DFT results

Q: What does r2SCAN meta-GGA give for C3Co3La3Mg (space group Pmmm)?
A: The cell volume is 190.5 Å³ and the number of atoms in the cell is 10.

Q: What does r2SCAN meta-GGA give for Ba3Cu3Si2 (space group R-3m)?
A: The cell volume V (hexagonal axes, 24 atoms) is 594.2 Å³.

Q: What does r2SCAN meta-GGA give for magnesium peroxide (space group Pa-3)?
A: The volume of the unit cell (Z = 4) is 112.9 Å³.

Task: estimate the r2SCAN meta-GGA result for B4Co4Sc (space group I41/acd).
Answer: volume of the conventional unit cell 660.2 Å³ and number of atoms in the cell 72